Computed values

HSE06+BSE run on SrTeO4 [P2/c] finished: binding energy Eb of the lowest-energy direct exciton = 1.008 eV
HSE06+BSE run on tungsten dichloride dioxide [Cmcm, orthorhombic] finished: binding energy Eb of the lowest-energy direct exciton = 1.002 eV, lowest dipole-allowed exciton energy = 2.991 eV
HSE06+BSE run on nitrogen [P42/mnm, tetragonal], at 3 GPa finished: binding energy Eb of the lowest-energy direct exciton = 4.653 eV, lowest dipole-allowed exciton energy = 7.506 eV, refractive index n at 589 nm with electron-hole interaction = 1.508 [expt.: N2 (solid) at ambient pressure: refractive index = 1.22 (4 K)]
HSE06+BSE run on antiperovskite Li3SeH finished: binding energy Eb of the lowest-energy direct exciton = 0.379 eV, lowest dipole-allowed exciton energy = 4.680 eV, refractive index n at 589 nm with electron-hole interaction = 2.611
HSE06+BSE run on HgTlN3O6 [R3, rhombohedral] finished: binding energy Eb of the lowest-energy direct exciton = 1.640 eV
HSE06+BSE run on tetragonal lanthanum vanadate [I41/amd, tetragonal], at 1.5 GPa (remark: doubtful) finished: binding energy Eb of the lowest-energy direct exciton = 1.035 eV, lowest dipole-allowed exciton energy = 4.028 eV, refractive index n at 589 nm with electron-hole interaction = 2.112
HSE06+BSE run on calcium hydride [P42/mnm, tetragonal] finished: binding energy Eb of the lowest-energy direct exciton = 0.677 eV, lowest dipole-allowed exciton energy = 3.420 eV, strong-absorption edge at α = 10 × 10⁴ cm⁻¹ = 3.259 eV, reflectivity R(λ = 589 nm) = 12.08 %, RI at 589 nm = 2.066
HSE06+BSE run on In2TiF6 [P-3m1, trigonal], [1-100] axis strained by +2.4%, remaining dimensions unchanged finished: binding energy Eb of the lowest-energy direct exciton = 0.866 eV, lowest dipole-allowed exciton energy = 2.803 eV, refractive index n at 589 nm with electron-hole interaction = 2.234
HSE06+BSE run on LiLu2NbO6 [P21/c], +1.6% biaxial strain in the (010) plane (remark: doubtful) finished: binding energy Eb of the lowest-energy direct exciton = 0.984 eV, lowest dipole-allowed exciton energy = 4.505 eV, refractive index n at 589 nm with electron-hole interaction = 2.178